According to r²SCAN, hexagonal WNiP (tungsten nickel phosphide) (space group P$\bar{6}$2m, No. 189) (-3.6% uniaxial strain along [0001]) has a mean transverse normal strain of 1.359 %.

According to r²SCAN+D3(BJ), Sb4Se3 (space group R-3m) (+1% uniaxial strain along [1-100]) has a mean transverse normal strain of -0.448 %.